Calculated properties

Within DFT-r2SCAN, Ca2Pd2Al (space group Immm) is found to have an elastic constant (C11) of 128 GPa, an elastic constant (C12) of 55.1 GPa, an elastic constant (C13) of 48.8 GPa, an elastic constant (C22) of 128 GPa, an elastic constant (C23) of 29.3 GPa and an elastic constant (C33) of 91.6 GPa.